Calculated properties

Within PBEsol, vacancy-ordered double perovskite rubidium hexachloropalladate is found to have a unit cell volume of 954.2 Å³, a number of formula units Z of 4 and a volume per atom of 26.51 Å³.

Within HSE06, Mg₂C₃ (magnesium sesquicarbide) in C2/m, #12 is found to have a unit cell volume (Z = 2) of 108.0 Å³ and a volume per atom of 10.80 Å³.

NiCu₃Ga₄Al₄ in P4̄3m, #215 was studied in PBEsol, where its unit cell volume (12 atoms) equals 184.0 Å³.

FeIr₂Al₄ in P4/mmm, #123 was studied in BEEF-vdW, where its unit cell volume equals 204.5 Å³, its number of atoms in the cell equals 14 and its volume per atom equals 14.61 Å³.

GaSiGe2 in P-1 was studied in MACE-MPA-0 (machine-learned potential), where its unit cell volume equals 145.4 Å³, its number of atoms in the cell equals 8 and its volume per atom equals 18.17 Å³.

Within r2SCAN, scheelite-type CaZnF₄ is found to have a unit cell volume of 303.6 Å³ and a number of formula units Z of 4.

Pb(OH)2·H2O in P21 was studied in r2SCAN+rVV10, where its unit cell volume equals 162.1 Å³, its number of atoms in the cell equals 16 and its volume per atom equals 10.13 Å³.

Within HSE06+D3, KSnAs in R3m, #160 is found to have a unit cell volume (hexagonal axes) of 268.3 Å³ and a number of formula units Z of 3.

MgPbSn2Te4 in P2/m was studied in HSE06, where its unit cell volume equals 251.0 Å³, its number of formula units Z equals 1 and its volume per atom equals 31.37 Å³.

Within PET-MAD-S 1.6+D3(BJ) (machine-learned potential), Y₃Sc₂InN₆ in Pm, #6 is found to have a unit cell volume of 157.3 Å³, a number of atoms in the cell of 12 and a volume per atom of 13.11 Å³.

NaBS₂ (sodium metathioborate) in I4̄2d, #122 was studied in r2SCAN, where its unit cell volume equals 264.0 Å³, its number of formula units Z equals 4 and its volume per atom equals 16.50 Å³.

Within PBEsol, Ca₆O₄SeS in P3̄m1, #164 is found to have a unit cell volume of 198.4 Å³ and a number of atoms in the cell of 12.

Within PET-OMat-S (machine-learned potential), Rh2Pt4In3Sn5 in Pm is found to have a unit cell volume of 300.2 Å³ and a number of formula units Z of 1.

Within r2SCAN, Ac2ReO5 in I4/m is found to have a unit cell volume of 522.6 Å³, a number of atoms in the cell of 32 and a volume per atom of 16.33 Å³.

Within BEEF-vdW, pyrite-type palladium diselenide is found to have a unit cell volume of 254.9 Å³, a number of formula units Z of 4 and a volume per atom of 21.24 Å³.

Within r2SCAN, GeOSe in Cc, #9 is found to have a unit cell volume of 268.4 Å³ and a number of atoms in the cell of 12.

Within PBEsol, ZnCd₂SSe₂ in P3m1, #156 is found to have a unit cell volume of 120.3 Å³, a number of atoms in the cell of 6 and a volume per atom of 20.04 Å³.

Within rVV10, In2H2IBr3 in P3m1 is found to have a unit cell volume (Z = 1) of 184.3 Å³.

Within PET-OMAD-S (machine-learned potential), ZrWHfC₃ in P3m1, #156 is found to have a unit cell volume of 69.38 Å³ and a number of formula units Z of 1.

Within r2SCAN, Mn₂Co₃Sb in P3̄m1, #164 is found to have a unit cell volume (6 atoms) of 76.32 Å³.

Within r2SCAN+rVV10, Mn₇As₃ in C2/m, #12 is found to have a unit cell volume of 294.2 Å³ and a number of formula units Z of 2.

Within r2SCAN+rVV10, BaMgZnP₂ in P3m1, #156 is found to have a unit cell volume of 116.5 Å³, a number of atoms in the cell of 5 and a volume per atom of 23.31 Å³.

Within r2SCAN, Mn₄TlAl in Cmmm, #65 is found to have a unit cell volume (Z = 2) of 155.0 Å³.

Within HSE06, Zr3TiSi4 in Cm is found to have a unit cell volume of 268.8 Å³, a number of atoms in the cell of 16 and a volume per atom of 16.80 Å³.